r2SCAN+U gives LiPdCrO4 (P4122) a unit cell volume of 294.8 Å³ and a number of formula units Z of 4.

LAK predicts that caesium (Im-3m) has a cell volume V of 233.4 Å³ and a number of atoms in the cell of 2.

PET-OMAD-S (machine-learned potential) gives CsCl-type RbI (Pm-3m) a volume of the unit cell (Z = 1) of 82.47 Å³.

LDA gives Bi2Te3-type indium sesquitelluride (R-3m) a conventional cell volume (hexagonal axes, Z = 3) of 430.7 Å³.

r2SCAN predicts that Gd8Mg5Ni4 (P2/m) has a volume of the conventional unit cell (Z = 1) of 429.6 Å³.

PET-OMat-S (machine-learned potential) gives lead(II) metavanadate (Pnma) a unit cell volume (36 atoms) of 480.4 Å³.

PBE+D3(BJ) predicts that ZrSnS4 (P2/m) has a unit cell volume of 133.7 Å³, a number of atoms in the cell of 6 and a volume per atom of 22.29 Å³.

PET-OMat-S (machine-learned potential) gives Mg2HgZn2Se5 (R3m) a volume of the conventional unit cell (hexagonal axes) of 789.7 Å³, a number of formula units Z of 3 and a volume per atom of 26.32 Å³.

PET-OMat-S (machine-learned potential) predicts that rock-salt HfC (Fm-3m) has a unit cell volume (8 atoms) of 100.2 Å³.

PBE gives WSiC2 (P3m1) a unit cell volume of 141.8 Å³ and a number of formula units Z of 3.

r2SCAN gives Li2SiN2 (I-42d) a unit-cell volume of 184.0 Å³ and a number of atoms in the cell of 20.

MACE-MPA-0 (machine-learned potential) gives Fe2MnNiB4 (Pm) a volume of the unit cell (Z = 1) of 62.77 Å³.

r2SCAN predicts that D022 TiAl3 (I4/mmm) has a volume of the conventional unit cell of 125.2 Å³ and a number of formula units Z of 2.

PBEsol gives CoRhNiAl3 (P3m1) a volume of the unit cell of 72.90 Å³ and a number of formula units Z of 1.

PBEsol gives ScRhZn2Cd2 (Imm2) a unit-cell volume of 197.6 Å³ and a number of atoms in the cell of 12.

SevenNet-l3i5 (machine-learned potential) predicts that BaTaNO2 (P4/mmm) has a volume of the unit cell of 70.90 Å³, a number of formula units Z of 1 and a volume per atom of 14.18 Å³.